First-principles data

We ran DFT-r2SCAN on Sr2Ca (space group R-3m, #166) and found that its cell volume V (hexagonal axes, Z = 3) is 469.0 Å³.
When ScGaAlN3 (space group Imm2, #44) is calculated with MACE-MPA-0 (machine-learned potential), the cell volume V (12 atoms) is 119.8 Å³.
When SnGe4C5 (space group F222) is calculated with MACE-MPA-0 (machine-learned potential), the cell volume V (40 atoms) is 519.6 Å³.
We ran r2SCAN+rVV10 on NaSnBi (space group P63mc, #186) and found that its cell volume V is 195.4 Å³ and its number of formula units Z is 2.
When H8N2IBr (space group P4mm, #99) is calculated with r2SCAN+D3(BJ), the cell volume V (Z = 1) is 146.0 Å³.
When MgS2 (space group R-3m, #166) is calculated with DFT-r2SCAN, the cell volume V (hexagonal axes) is 184.6 Å³ and the number of formula units Z is 3.
When Lu4Se3S (space group Pm-3m, #221) is calculated with PW91, the cell volume V is 173.4 Å³, the number of formula units Z is 1 and the volume per atom is 21.67 Å³.
When rocksalt NbC (space group Fm-3m, #225) is calculated with DFT (LDA), the cell volume V is 86.10 Å³ and the number of atoms in the cell is 8.
When RbP3 (space group I4/mcm) is calculated with OFR2, the cell volume V (Z = 4) is 512.5 Å³ and the volume per atom is 32.03 Å³.
When Ta2AgCu5 (space group P4/mmm, #123) is calculated with DFT-HSE06, the cell volume V is 110.7 Å³, the number of atoms in the cell is 8 and the volume per atom is 13.83 Å³.
We ran SevenNet-l3i5 (machine-learned potential) on C40 CrSi2 (space group P6222, #180) and found that its cell volume V is 107.0 Å³ and its number of atoms in the cell is 9.
We ran DFT-r2SCAN on Ca2CdAsP (space group Cmc21, #36) and found that its cell volume V (20 atoms) is 493.8 Å³.